Calculated properties

* tetragonal B2AsN in P-4m2, no. 115, (001) plane strained biaxially by +1.5%, remaining dimensions unchanged: r²SCAN min. optical phonon freq. at Γ (imag. as negative) 313.2 cm⁻¹
* rhombohedral CsLaTe2 in R-3m, no. 166: optB88-vdW min. optical phonon freq. at Γ (imag. as negative) 54.73 cm⁻¹